{"compound": "Al4SSe3", "space_group": "P3m1", "method": "PET-OMAD-S+D3(BJ) (machine-learned potential)", "cell volume [Å³]": 180.3, "number of formula units Z": 1}
{"compound": "As4GaIn3", "space_group": "Pmm2", "method": "PET-MAD-S 1.6 (machine-learned potential)", "cell volume [Å³]": 215.6, "number of formula units Z": 1}
{"compound": "HfN4NbTaTi", "space_group": "P2/m", "method": "DFT-PBEsol", "cell volume [Å³]": 83.51, "number of formula units Z": 1}
{"compound": "CdAs2O6 (cadmium metaarsenate)", "space_group": "P-31m", "method": "r²SCAN-L", "cell volume (Z = 1) [Å³]": 101.6}
{"compound": "TiSiO4 (titanium orthosilicate)", "space_group": "F-43m", "method": "rigid-ion Morse (force field)", "cell volume (24 atoms) [Å³]": 480.5}
{"compound": "ordered Hf0.25Zr0.75S2", "space_group": "P1", "method": "DFT-r2SCAN", "cell volume [Å³]": 246.4, "number of atoms in the cell": 12}
{"compound": "AsLaNi", "space_group": "I41md", "method": "DFT (LDA)", "cell volume [Å³]": 233.3, "number of formula units Z": 4}
{"compound": "BiGeTe2", "space_group": "R-3m", "method": "SCAN", "cell volume (hexagonal axes, 12 atoms) [Å³]": 350.1}
{"compound": "AsLiSn", "space_group": "R-3m", "method": "r²SCAN+rVV10", "cell volume (hexagonal axes) [Å³]": 394.9, "number of formula units Z": 6}
{"compound": "Ga4Sb3P", "space_group": "P-43m", "method": "DFT-PBEsol", "cell volume (8 atoms) [Å³]": 209.8, "volume per atom [Å³]": 26.22}
{"compound": "Be2SnGeP2As2", "space_group": "C2", "method": "DFT-r2SCAN", "cell volume [Å³]": 317.0, "number of formula units Z": 2}
{"compound": "TaPd8Al2", "space_group": "C2/m", "method": "DFT-r2SCAN", "cell volume [Å³]": 326.0, "number of atoms in the cell": 22, "volume per atom [Å³]": 14.82}
{"compound": "AuInLu", "space_group": "P-6m2", "method": "DFT-r2SCAN", "cell volume (Z = 2) [Å³]": 133.1, "volume per atom [Å³]": 22.18}
{"compound": "KO2Yb", "space_group": "R-3m", "method": "MACE-MPA-0 (machine-learned potential)", "cell volume (hexagonal axes, Z = 3) [Å³]": 196.9}
{"compound": "LiF", "space_group": "Fm-3m", "method": "DFT-PBEsol", "cell volume [Å³]": 64.15, "number of formula units Z": 4}
{"compound": "Li3Y7Ge2S8", "space_group": "P1", "method": "DFT-r2SCAN", "cell volume [Å³]": 442.2, "number of formula units Z": 1, "volume per atom [Å³]": 22.11}